Simulation summary

We ran DFT-r2SCAN on Ta4Nb3Mn [P4/mmm] and found that its width of hyperbolic range is 0.00 eV and its mean interband ε2 from 800 to 2500 nm is 31.
We ran DFT-r2SCAN on RuO2F2 [P4_12_12] and found that its width of hyperbolic range is 0.00 eV and its mean interband ε2 from 800 to 2500 nm is 26.
When TiNb2Si2 [P4/mbm] is calculated with DFT-r2SCAN, the width of hyperbolic range is 0.00 eV and the mean interband ε2 from 800 to 2500 nm is 42.
When Sc8P3OS4 [R-3m] is calculated with DFT-r2SCAN, the width of hyperbolic range is 0.00 eV and the mean interband ε2 from 800 to 2500 nm is 10.
We ran DFT-r2SCAN on Ti2Ni9Si [P4/mmm] and found that its width of hyperbolic range is 0.00 eV and its mean interband ε2 from 800 to 2500 nm is 46.
When SrRhCd2 [Cmcm] is calculated with DFT-r2SCAN, the width of hyperbolic range is 0.00 eV and the mean interband ε2 from 800 to 2500 nm is 35.
When Sc4NiPt2Ag [R-3m] is calculated with DFT-r2SCAN, the width of hyperbolic range is 0.00 eV and the mean interband ε2 from 800 to 2500 nm is 26.
When Mg8AgSn2 [C2/m] is calculated with DFT-r2SCAN, the width of hyperbolic range is 0.00 eV and the mean interband ε2 from 800 to 2500 nm is 48.
When La2NiPd4Ga3 [P-4m2] is calculated with DFT-r2SCAN, the width of hyperbolic range is 0.00 eV and the mean interband ε2 from 800 to 2500 nm is 36.
We ran DFT-r2SCAN on Zn3Ga [P2_1/m] and found that its width of hyperbolic range is 0.00 eV and its mean interband ε2 from 800 to 2500 nm is 33.
When Ba2Zn15In2 [R-3m] is calculated with DFT-r2SCAN, the width of hyperbolic range is 0.00 eV and the mean interband ε2 from 800 to 2500 nm is 70.
When Sr6Ag5Ga [Immm] is calculated with DFT-r2SCAN, the width of hyperbolic range is 0.00 eV and the mean interband ε2 from 800 to 2500 nm is 24.
We ran DFT-r2SCAN on CaRh2Zn9 [I41/amd] and found that its width of hyperbolic range is 0.00 eV and its mean interband ε2 from 800 to 2500 nm is 56.
When Zr3CuC [Cmcm] is calculated with DFT-r2SCAN, the width of hyperbolic range is 0.00 eV and the mean interband ε2 from 800 to 2500 nm is 36.
We ran DFT-r2SCAN on Li6CdPb [R-3m] and found that its width of hyperbolic range is 0.00 eV and its mean interband ε2 from 800 to 2500 nm is 24.
We ran DFT-r2SCAN on YPd2Zn [P6_3/mmc] and found that its width of hyperbolic range is 0.00 eV and its mean interband ε2 from 800 to 2500 nm is 40.
When ThAg2 [P6/mmm] is calculated with DFT-r2SCAN, the width of hyperbolic range is 0.00 eV and the mean interband ε2 from 800 to 2500 nm is 49.
We ran DFT-r2SCAN on La2Cu2Zn [Cmmm] and found that its width of hyperbolic range is 0.00 eV and its mean interband ε2 from 800 to 2500 nm is 45.
We ran DFT-r2SCAN on CuAuSi [Fmmm] and found that its width of hyperbolic range is 0.00 eV and its mean interband ε2 from 800 to 2500 nm is 25.
We ran DFT-r2SCAN on DyPt2Si2 [I4/mmm] and found that its width of hyperbolic range is 0.00 eV and its mean interband ε2 from 800 to 2500 nm is 30.
We ran DFT-r2SCAN on CaYPt2Ga2 [P-3m1] and found that its width of hyperbolic range is 0.00 eV and its mean interband ε2 from 800 to 2500 nm is 27.
We ran DFT-r2SCAN on Au8GeSb2 [C2/m] and found that its width of hyperbolic range is 0.00 eV and its mean interband ε2 from 800 to 2500 nm is 72.
We ran DFT-r2SCAN on LaSc3Pt2 [Pmc21] and found that its width of hyperbolic range is 0.00 eV and its mean interband ε2 from 800 to 2500 nm is 37.
When Mg6Rh5Bi [Immm] is calculated with DFT-r2SCAN, the width of hyperbolic range is 0.00 eV and the mean interband ε2 from 800 to 2500 nm is 44.